DFT results

Q: What does hybrid DFT (HSE06) give for CdTa2O6 (Imm2) (remark: doubtful)?
A: The me* is 0.79 m_e.

Q: What does DFT (r2SCAN) give for La2Au5Zn3 intermetallic (Ibam, orthorhombic)?
A: The La-5d N(EF) per eV per La atom is 0.99, the La-4f N(EF) per eV per La atom is 0.12, the Au-5d N(EF) per eV per Au atom is 0.063 and the Zn-3d N(EF) per eV per Zn atom is 0.008.

Task: estimate the r²SCAN+rVV10 result for TlAgZrTeSeS (P21/m).
Answer: plasma frequency ωp 0.25 eV, rms Fermi velocity ⟨v_F²⟩^(1/2) 1.56 ×10⁵ m/s, minimum unscreened plasma frequency 0.10 eV, maximum plasma energy ħω_p 0.37 eV and ρ0λ along the best axis 682 ×10⁻¹⁶ Ω m²

Q: What does DFT (r2SCAN) give for the strontium thorium uranium nitride Sr3Th3UN8 (R-3m, rhombohedral)?
A: The Sr-site Vzz is -7.37 ×10²¹ V/m², the strontium electric field gradient (EFG) asymmetry parameter is 0.62, the magnitude of the Sr quadrupole coupling constant is 54.4 MHz, the position of the highest-frequency peak in the strontium NQR spectrum is 8.78 MHz, the Th-site Vzz is 52.5 ×10²¹ V/m² and the thorium electric field gradient (EFG) asymmetry parameter is 0.48.

Q: What does r²SCAN with HSE06 band edges give for CaSi on Si(001), with segregated Se (remark: this method failed its lab check)?
A: The ΦBn is 0.66 eV and the ΦBp is 0.46 eV.

Q: What does hybrid DFT (HSE06) give for C4H18Cl3GdN6O8 (C2/c, monoclinic)?
A: The calculated electronic band gap is 6.22 eV.

Task: estimate the DFT (r2SCAN) result for Ge5V6O25 (R-3, rhombohedral).
Answer: volume per atom 15.6 Å3/atom

Q: What does r²SCAN+rVV10 give for Au4Sb2Te3 (C2/m, monoclinic)?
A: The DOS(EF) (with SOC) is 0.47 per eV per atom.

Task: estimate the DFT (r2SCAN) result for BaSrLaBiO6 (Pc, monoclinic).
Answer: Bi-site Vzz -7.09 ×10²¹ V/m², bismuth electric field gradient (EFG) asymmetry parameter 0.61, magnitude of the Bi quadrupole coupling constant 72.4 MHz and position of the highest-frequency peak in the bismuth NQR spectrum 11.7 MHz

Task: estimate the r²SCAN+rVV10 with HSE06 band edges result for La2O3(0001) [P-3m1] grown on Bi4O7(010) [P-1].
Answer: Ev(La2O3) - Ev(Bi4O7) -0.03 eV and Ec(La2O3) - Ec(Bi4O7) 3.16 eV

Q: What does DFT (r2SCAN) give for the tantalum iron boride TaFeB (P-62m, hexagonal)?
A: The orientation-averaged linear CTE (1000 K) is 7.2 ppm/K and the orientation-averaged linear CTE (1300 K) is 7.2 ppm/K.

Q: What does r²SCAN+rVV10 give for C8H18Cl3O5Pr (P-1, triclinic)?
A: The H–O nearest-neighbor distance is 0.98 Å, the H–C nearest-neighbor distance is 1.09 Å, the C–O nearest-neighbor distance is 1.42 Å, the H–Cl nearest-neighbor distance is 2.08 Å and the Pr–O nearest-neighbor distance is 2.53 Å.

Q: What does DFT (r2SCAN) give for BeInAlSeS3 (P1, triclinic)?
A: The mass density is 3.548 g/cm3, the average nearest-neighbor distance ⟨dNN⟩ is 2.211 Å, the cell parameter a is 5.448 Å, the lattice constant b is 5.473 Å, the c is 6.342 Å and the mean separation ⟨d⟩ between selenium and its 3 closest neighbors is 2.409 Å.

Q: What does r²SCAN with HSE06 band edges give for a Vac(In) center in bixbyite indium oxide (24d (0.28, 0, 0.25), at the defect's most favourable chemical potentials) (remark: further charges may be stable)?
A: The formation energy at the VBM for charge state -3 is 11.75 eV.

Q: What does DFT (r2SCAN) give for LaCu4Al intermetallic (Cmmm, orthorhombic)?
A: The spectral width of the hyperbolic regime is 0.00 eV and the average interband contribution to Im(ε) in the 800–2500 nm range is 48.

Q: What does r²SCAN with HSE06 band edges give for a Vac(Se) center in copper zinc aluminum selenide CuZn2AlSe4 (I-42m, tetragonal) (in the growth environment that most promotes this defect)?
A: The defect formation energy with EF halfway between the VBM and CBM is 2.87 eV.